DFT results

| formula | space group | functional | energy above the convex hull [meV/atom] | mass per unit volume [g/cm³] |
|---|---|---|---|---|
| CrAgF4 | Cmmm, No. 65 | r2SCAN+U | 62 | 4.60 |
| Na2LiTiF6 | P21/c | r2SCAN+U | 4 | 3.14 |